monoclinic barium iodate (Ba(IO3)2) in C2/c, gap: HSE06, wavelength: 589, thickness: 500 | r2SCAN+rVV10 | computed E_P at the smallest direct gap 1.27 eV
monoclinic PtLa4O7 in C2/m | r2SCAN | Bader volume averaged over La sites 18.3 Å3 | Bader volume averaged over Pt sites 19.3 Å3 | Bader volume averaged over O sites 13.4 Å3
monoclinic Na2MnS2O8(11-1) in C2/c, outermost layer a half layer of O, subsurface MnO3 | r2SCAN+U | computed surface gap 4.33 eV
rhombohedral TaLaBa2O6 in R-3, conduction-band electrons | r2SCAN + SOC | peak relaxation-time-normalized power factor at 300 K 30 ×10¹⁰ W/(m K² s) | peak relaxation-time-normalized power factor at 600 K 60 ×10¹⁰ W/(m K² s) | peak relaxation-time-normalized power factor at 900 K 84 ×10¹⁰ W/(m K² s)